First-principles data

At the HSE06 hybrid DFT level, CaRh$_{2}$Sn$_{2}$ (Fmmm, no. 69) shows a volume of the unit cell of 430.9 Å³ and a number of atoms in the cell of 20.
According to GGA-PBEsol, SrCaTi$_{2}$F$_{10}$ (C2, no. 5) has a volume of the unit cell of 434.7 Å³, a number of formula units Z of 2 and a volume per atom of 15.52 Å³.